Within DFT (PBEsol), trigonal CaMg2As2 (P-3m1, trigonal) (at a pressure of 4 GPa) is found to have a directionally averaged long-wavelength refractive index of 3.024.